DFT-r2SCAN run on ScGa(010) surface (#63) finished: work function = 3.27 eV
DFT-r2SCAN run on potassium lutetium double phosphate (#147) finished: 3p orbital population per K atom (occupied states) = 6.0, occupied K 3p band center relative to the valence band maximum = -11.39 eV, 5d orbital population per Lu atom (occupied states) = 1.3, occupied Lu 5d band center relative to the valence band maximum = -3.60 eV, 4f orbital population per Lu atom (occupied states) = 14, occupied Lu 4f band center relative to the valence band maximum = -1.68 eV
DFT-PBEsol run on Ba11Sr4PdO16 (#139) finished: net magnetic moment μ = 0.00 μB/atom
r2SCAN+rVV10 run on Rb4Ce3YS8 (R-3m) finished: energy above hull (E_hull) = 5 meV per atom, atomisation energy per atom = 4.97 eV per atom, crystallographic density Dx = 3.97 g/cc
DFT-r2SCAN run on Li6MgH8 (Fm-3m) finished: net magnetic moment μ = 0.00 μB/atom
optB88-vdW run on Ti6Ru5Ir(001) surface (#71), 19.4 Å thin film finished: work function = 4.16 eV
DFT-PBEsol run on WTi3 (#65) finished: min. optical phonon freq. at Γ (imag. as negative) = -95.35 cm^-1
r2SCAN + spin-orbit coupling run on ZnBeSe2 (#115), holes in the valence band finished: 300 K Seebeck coefficient when doped to 1e+18 carriers per cubic centimeter = 416 uV/K, 300 K Seebeck coefficient when doped to 1e+19 carriers per cubic centimeter = 236 uV/K, 300 K Seebeck coefficient when doped to 1e+20 carriers per cubic centimeter = 121 uV/K, 300 K Seebeck coefficient when doped to 1e+21 carriers per cubic centimeter = 45 uV/K
DFT-r2SCAN run on WRuP (#62) finished: avg. Bader vol. (W) = 13.8 Å^3, avg. Bader vol. (Ru) = 13.8 Å^3, avg. Bader vol. (P) = 12.7 Å^3
DFT-HSE06 run on LuZr4TiGe4 (#83) finished: calculated electronic band gap = 0.00 eV
DFT-r2SCAN run on HfZr4N4 (#87) finished: density of states at the Fermi level with spin-orbit coupling = 0.45 per eV per atom, SOC-corrected cohesive energy = 7.02 eV per atom
r2SCAN+rVV10 run on YbZn2Sb2 (#164) finished: DOS at the Fermi level = 0.23 per eV per atom
DFT-r2SCAN run on ScZrAg (#63) finished: CIE L* = 80, redness (a*) = 0.00, CIELAB b* = -1, CIELAB chroma C* = 1
r2SCAN+rVV10 run on CsDyGeI6 (#149) finished: elastic stiffness constant C11 = 23.1 GPa, elastic stiffness constant C12 = 11.8 GPa, elastic stiffness constant C13 = 10.1 GPa, elastic stiffness constant C33 = 8.8 GPa, elastic stiffness constant C44 = 5.6 GPa, elastic stiffness constant C15 = 3.2 GPa
r2SCAN+U run on Li4NpO5 (#87) finished: average Li Bader charge = 0.90 e, average Np Bader charge = 2.75 e, average O Bader charge = -1.27 e
DFT-r2SCAN run on BaPd4P2 (P42/mnm) finished: unscreened free-electron (Drude) plasma energy = 3.80 eV, minimum unscreened ħω_p over polarizations = 3.46 eV, lowest plasmon energy ħω_pl = 16.70 eV, plasmonic quality factor −ε1/ε2 at 633 nm = 0.08, solar energy absorption of an opaque layer = 46 %, visible transmittance T_vis at a film thickness of 10 nm = 37 %
DFT-r2SCAN run on scheelite-type CaMoO4 (I41/a) finished: compression modulus = 85 GPa; vs experiment: bulk modulus = 80.5 GPa (single crystal, 298 K, Reuss value from single-crystal elastic constants)
DFT-r2SCAN run on Ti3Cu4Ga4 (#71) finished: enthalpy of formation = -0.33 eV per atom
DFT-r2SCAN run on Cr2MoO7 (Cm) (remark: the magnetic order is undecided) finished: largest local moment = 1.85 Bohr magnetons, saturation magnetisation μ_0M_s = 0.00 T, magnitude of the spin polarization at the Fermi level = 0.00 %, min(E_non-FM) − EFM = -1 meV per magnetic atom
DFT-r2SCAN run on TlCu(BF4)2 (#148) finished: minimum B–F interatomic distance = 1.40 Å, minimum Cu–F interatomic distance = 2.25 Å, minimum Tl–F interatomic distance = 2.93 Å
DFT-r2SCAN run on Mn4CoGaN2 (#187) finished: modulus of the gallium nuclear quadrupole coupling e²Qq/h = 46.9 MHz, highest ν_NQR(Ga) = 23.7 MHz, principal EFG component Vzz at the N site = -0.85 ×10²¹ V/m², asymmetry parameter η of the N EFG tensor = 0.14, modulus of the nitrogen nuclear quadrupole coupling e²Qq/h = 0.421 MHz, highest ν_NQR(N) = 0.330 MHz
DFT-HSE06 run on delafossite CuRhO2 (#166), Co-for-Rh substitution finished: (-/0) defect level above the top of the valence band = 0.84 eV, (-/0) defect level below the bottom of the conduction band = 1.41 eV
r2SCAN+rVV10 run on CsCeTe4 (P4/nbm) finished: electron density-of-states effective mass = 4.8 m_e, conduction band effective density of states Nc at room temperature = 2.6e+20 cm⁻³, energy difference from the first conduction band to the next with the same spin = 0.00 eV, energy separation to the opposite-spin conduction band minimum = 0.12 eV, effective hole mass = 2.1 m_e, hole DOS mass mdh = 2.5 m_e
HISS run on hexagonal antiperovskite Ba3NSb (#194) finished: calculated electronic band gap = 1.75 eV